| crystal | space group | expt. | method | result |
|---|---|---|---|---|
| CaPt2O6 | P-31m | - | r²SCAN | rigidity modulus 44.6 GPa; E 118 GPa; Poisson's ratio ν 0.32; crystallographic density D$_x$ 7.52 g/cc; bulk modulus of elasticity 93.1 GPa; universal anisotropy factor A$_U$ 0.79 |
| HgCd(SCN)4 | I-4 | density = 3.25 g/cm³ (calculated from X-ray cell) | r²SCAN | rigidity modulus 4.5 GPa; E 11.6 GPa; Poisson's ratio ν 0.29; crystallographic density D$_x$ 3.16 g/cc; bulk modulus of elasticity 7.4 GPa; universal anisotropy factor A$_U$ 1.6 |
| Sr3MgIr2O9 | P-3m1 | - | r²SCAN | rigidity modulus 84.0 GPa; E 214 GPa; Poisson's ratio ν 0.28; crystallographic density D$_x$ 7.34 g/cc; bulk modulus of elasticity 159 GPa; universal anisotropy factor A$_U$ 0.04 |
| NiAl$_2$Se | #166 | - | r²SCAN | rigidity modulus 20 GPa; E 53 GPa |
| C4H12N2O13Sr2 | P-1 | - | r2SCAN+rVV10 | rigidity modulus 8.0 GPa; E 21.2 GPa; Poisson's ratio ν 0.32; crystallographic density D$_x$ 2.26 g/cc; bulk modulus of elasticity 15.9 GPa; universal anisotropy factor A$_U$ 5.2 |
| LaNi$_4$ZnGa$_2$ | #166 | - | r²SCAN | rigidity modulus 32.3 GPa; E 88.8 GPa; Poisson's ratio ν 0.37; crystallographic density D$_x$ 8.05 g/cc; bulk modulus of elasticity 117 GPa; universal anisotropy factor A$_U$ 1.6 |
| YPt$_5$Sb | #123 | - | r²SCAN | rigidity modulus 57.7 GPa; E 156 GPa; Poisson's ratio ν 0.35; crystallographic density D$_x$ 15.5 g/cc; bulk modulus of elasticity 180 GPa; universal anisotropy factor A$_U$ 0.26 |
| tetragonal gadolinium molybdate | - | - | r²SCAN | rigidity modulus 31 GPa; E 79 GPa |